[r2SCAN-L] PbOsF6 (R-3) (remark: another spin order may be lower): total spin moment = 2.0 μB per formula unit